First-principles data

trigonal TaULiO$_6$ (space group P312, #149) by r²SCAN -> total magnetic moment 0.00 μB/formula unit
monoclinic GaNi$_5$ (space group C2/m, #12) by r²SCAN -> total magnetic moment 2.30 μB/formula unit
hexagonal Sn$_7$Ni$_3$Co$_4$ (space group P6/mmm, #191) by r²SCAN -> total magnetic moment 0.00 μB/formula unit
DyYbHf (space group Pmmn) by r²SCAN (remark: 4f moments left out; the magnetic order is undecided) -> total magnetic moment 0.11 μB/formula unit
monoclinic LaCF (space group C2/m, #12) by r2SCAN+rVV10 -> total magnetic moment 0.00 μB/formula unit
orthorhombic MnFeO$_5$P (space group Pnma, #62) by r²SCAN -> total magnetic moment 0.00 μB/formula unit
cubic Np$_4$AsP$_3$ (space group Im$\bar{3}$m, #229) by LDA (VWN) (remark: another spin order may be lower) -> total magnetic moment 14.95 μB/formula unit
tetragonal TaRhGaO$_6$ (space group P4$_2$nm, #102) by r²SCAN -> total magnetic moment 0.00 μB/formula unit
tetragonal lithium metaborate by PBE0 -> total magnetic moment 0.00 μB/formula unit
cubic GaCoNiV (space group F$\bar{4}$3m, #216) by N12 (remark: another spin order may be lower) -> total magnetic moment 0.97 μB/formula unit
CsScRu(CN)6 (space group F-43m) by r²SCAN -> total magnetic moment 0.00 μB/formula unit
monoclinic TiO$_2$ (titania) (space group P2$_1$/c, #14) by r²SCAN -> total magnetic moment 0.00 μB/formula unit
orthorhombic LaTaO$_4$ (lanthanum tantalate) (space group Pbca, #61) by r2SCANh -> total magnetic moment 0.00 μB/formula unit
cubic TiBi$_{12}$O$_{20}$ (space group I23, #197) by HSE06 -> total magnetic moment 0.00 μB/formula unit
rhombohedral TiY$_4$Ge$_3$O$_{14}$ (space group R$\bar{3}$m, #166) by r²SCAN -> total magnetic moment 0.00 μB/formula unit
cubic Ir$_3$H$_8$ (space group Pm$\bar{3}$m, #221) by r²SCAN -> total magnetic moment 0.00 μB/formula unit